Simulation summary

When a lithium monovacancy in LiTaF6 (space group R-3, no. 148) is calculated with r²SCAN with HSE06 band edges, the number of singly occupied orbitals in the +1 charge state is 0.00, the number of singly occupied orbitals in the 0 charge state is 1 and the number of singly occupied orbitals in the -1 charge state is 0.00.

When B vacancy in Cu2GaBS4 (space group I-4) is calculated with r²SCAN with HSE06 band edges, the number of singly occupied orbitals in the 0 charge state is 1, the number of singly occupied orbitals in the -1 charge state is 2, the number of singly occupied orbitals in the -2 charge state is 1 and the number of singly occupied orbitals in the -3 charge state is 0.00.

We ran r²SCAN with HSE06 band edges on antisite strontium on the hafnium sublattice in Sr2Hf3O8 (space group C2/m, no. 12) (site 4h at 0 0.26 0.5) and found that its number of singly occupied orbitals in the -1 charge state is 1 and its number of singly occupied orbitals in the -2 charge state is 0.00.

When silicon-site iron in BaSiN2 (space group Cmce, no. 64) is calculated with r²SCAN with HSE06 band edges, the number of singly occupied orbitals in the +2 charge state is 2, the number of singly occupied orbitals in the 0 charge state is 4, the number of singly occupied orbitals in the -1 charge state is 5 and the number of singly occupied orbitals in the -2 charge state is 4.

When a sulfur monovacancy in Ba4SeS3 (space group Cmmm, no. 65) (site 4e at 0.25 0.25 0) is calculated with r²SCAN+rVV10 with HSE06 band edges (remark: further charges may be stable), the number of singly occupied orbitals in the +2 charge state is 0.00, the number of singly occupied orbitals in the +1 charge state is 1 and the number of singly occupied orbitals in the 0 charge state is 0.00.

We ran r²SCAN with HSE06 band edges on a sulfur monovacancy in IrPS (space group P2_13, no. 198) and found that its number of singly occupied orbitals in the +2 charge state is 0.00, its number of singly occupied orbitals in the +1 charge state is 1, its number of singly occupied orbitals in the 0 charge state is 0.00 and its number of singly occupied orbitals in the -1 charge state is 1.

We ran r²SCAN with HSE06 band edges on Al on Ti's site in SrTiN2 (space group P4/nmm) (remark: further charges may be stable) and found that its number of singly occupied orbitals in the 0 charge state is 1 and its number of singly occupied orbitals in the -1 charge state is 0.00.

When S vacancy in KLaS2 (space group R-3m) is calculated with r²SCAN+rVV10 with HSE06 band edges (remark: further charges may be stable), the number of singly occupied orbitals in the +2 charge state is 0.00, the number of singly occupied orbitals in the +1 charge state is 1 and the number of singly occupied orbitals in the 0 charge state is 0.00.